compound	space group	functional	free-carrier plasma frequency [eV]	root mean square (RMS) electron velocity on the Fermi surface [×10⁵ m/s]	λ × ρ0 [×10⁻¹⁶ Ω m²]	lowest plasma frequency ωp [eV]	plasma frequency along the direction where it is highest [eV]	product of resistivity and electron mean free path along the most favourable axis [×10⁻¹⁶ Ω m²]
AlSr	Pmmn	DFT-r2SCAN	1.68	2.78	52.3	1.37	2.09	35.1
CuTi6C4	Cmcm	DFT-r2SCAN	2.48	2.71	23.3	1.72	3.18	15.0
Ga2Zn3Ca	C2/m	DFT-r2SCAN	4.66	7.27	17.9	3.23	5.89	11.9
Al2AgSc2	C2/m	DFT-r2SCAN	2.81	3.13	21.2	2.47	3.27	17.0
Bi2Pd9Sc	P4/mmm	DFT-r2SCAN	2.71	3.58	26.6	2.04	2.99	22.0
BiP2O7	P21/c	DFT-r2SCAN	0.90	1.71	120	0.30	1.11	81.5
Ir2NiScB	P4/mmm	DFT-r2SCAN	1.68	3.48	71.8	1.36	1.82	69.7
Ta5W4Au	P4/mmm	DFT-r2SCAN	4.29	3.59	11.3	3.44	4.65	9.51
ZrNb2P	Cmcm	DFT-r2SCAN	3.74	4.86	18.1	3.50	4.07	16.6
Ag2Y6Ge	P-62m	DFT-r2SCAN	2.12	2.73	32.4	1.47	3.04	17.4
Hg2K2Br5	C2/m	r²SCAN+rVV10	2.01	8.48	103	0.07	3.47	34.6
AlZn2PdLa	Imm2	DFT-r2SCAN	5.11	5.38	10.8	4.15	5.97	8.08